Simulation summary

Compound; Symmetry; Method; Result
YMnCo4; P-6m2; DFT-r2SCAN; "unit-cell volume 85.62 Å³; number of formula units Z 1"
CaCoCrVSe6; P2/c; DFT-r2SCAN; "unit-cell volume 1798 Å³; number of atoms in the cell 80"
ZrIBr; P-3m1; r2SCAN+rVV10; unit-cell volume (Z = 2) 166.9 Å³
Mg2HgZnS4; R3m; DFT-r2SCAN; "unit-cell volume (hexagonal axes) 544.3 Å³; number of formula units Z 3"
LiSrCuSe2; Pnma; r2SCAN+rVV10; "unit-cell volume 414.6 Å³; number of formula units Z 4"
Ta2AsP; Pc; optB88-vdW; "unit-cell volume (8 atoms) 135.0 Å³; volume per atom 16.88 Å³"
VCu2Pd; I4/mmm; SevenNet-0 (machine-learned potential); "unit-cell volume (16 atoms) 207.2 Å³; volume per atom 12.95 Å³"
Li3Rh4AgCd4Sn4; P-43m; r2SCAN+rVV10; "unit-cell volume (16 atoms) 268.0 Å³; volume per atom 16.75 Å³"
Au2SbSe3; P-1; r2SCAN+rVV10; "unit-cell volume (Z = 2) 299.0 Å³; volume per atom 24.92 Å³"
InGa3P3Sb; Pm; DFT-PBEsol; "unit-cell volume 187.5 Å³; number of formula units Z 1"
MgHgO2; Amm2; DFT-PBE; "unit-cell volume (24 atoms) 320.0 Å³; volume per atom 13.33 Å³"
TiW5; P-3m1; DFT-r2SCAN; "unit-cell volume (Z = 1) 94.75 Å³; volume per atom 15.79 Å³"